compound & space group & theory & result \\
\hline
YScGaN3 & P3m1 & DFT-PBE & cell volume (Z = 1) 72.18 Å³ \\
SnCdO2 & P4/nmm & DFT (LDA) & cell volume V (8 atoms) 121.6 Å³ \\